formula & symmetry & case & functional & HSE06 hole conductivity mass m*$_{cond}$ [m_e] \\
\hline
antifluorite K$_2$Se & - & - & a thermal average over PBEsol's bands (fitted to HSE06's, with spin-orbit coupling) & 13.253 \\
PbI$_2$ & #194 & carriers: holes & a thermal average over PBEsol's bands (fitted to HSE06's, with spin-orbit coupling) & 1.356 \\